DFT results

formula; space group; system; method; result
Sr2Fe2As2N; C2/m; -; r2SCAN meta-GGA; "bulk over shear modulus 1.63; longitudinal sound speed 4.61 km/s; transverse sound speed 2.68 km/s; mean sound speed 2.97 km/s; Debye temperature 327 K; minimum lattice thermal conductivity 0.76 W/(m K)"
C10H18O6Zn; P21/c; -; HSE06 hybrid DFT; calculated band gap 4.18 eV
Nb2PtAu; I4/mmm; -; r2SCAN meta-GGA; "unscreened plasma energy of free electrons 6.20 eV; least unscreened plasma energy over polarisations 5.74 eV; lowest plasmon 13.37 eV; plasmonic quality −ε1/ε2 at 633 nm 0.50; sunlight absorbed by an opaque piece 35 %; daylight through a 10 nm film 23 %"
LiSr2NH2; Pnma; -; r2SCAN meta-GGA; "elastic constant (C11) 87.8 GPa; elastic constant (C12) 18.5 GPa; elastic constant (C13) 12.2 GPa; elastic constant (C22) 102 GPa; elastic constant (C23) 32.1 GPa; elastic constant (C33) 38.2 GPa"
YRuPdSi2; I-4m2; -; r²SCAN+SOC; volume 16.5 Å³/atom
anti-CdCl2-type cesium oxide; -; -; r²SCAN+D3(BJ); lowest optical phonon at the zone centre (negative if imaginary) 54.34 cm⁻¹
zirconium tungsten phosphate (Zr2WO4(PO4)2); Pbcn; Zr-on-W antisite; r²SCAN with HSE06 band edges; "unpaired electrons (charge +1) 1; unpaired electrons (charge 0) 0.00; unpaired electrons (charge -1) 1; unpaired electrons (charge -2) 0.00"
scandium(III) telluride (Sc2Te3); C2/m; -; HSE06 with spin–orbit coupling; "undoped carriers of each sign (300 K) 1.1e+17 per cm³; undoped carriers of each sign (600 K) 3.2e+18 per cm³; undoped carriers of each sign (900 K) 1.3e+19 per cm³"
WPd9Zn2; P4/mmm; -; r2SCAN meta-GGA; bulk modulus 184 GPa
Nb2VAlB8; P6/mmm; -; r2SCAN meta-GGA; volume 8.7 Å³/atom
RbCaNpCl6; P-31c; -; r²SCAN+U; volume 35.0 Å³/atom
K2NaSbSe2S2; Fmm2; -; r²SCAN, of the electrons alone, at long wavelengths; "birefringence 0.110; refractive index 2.082"